Calculations on cubic IrAsTe (#198) with r²SCAN (remark: signs depend on the cell's orientation) yield a second harmonic generation (SHG) coefficient d14 of -29.9 pm/V.
With r²SCAN, we obtain for monoclinic SnAg2BaSe2S2 (#5) (remark: signs depend on the cell's orientation) a second harmonic generation (SHG) coefficient d23 of 15.9 pm/V, a second harmonic generation (SHG) coefficient d22 of -12.6 pm/V, a second harmonic generation (SHG) coefficient d16 of -8.47 pm/V and a second harmonic generation (SHG) coefficient d14 of -1.65 pm/V.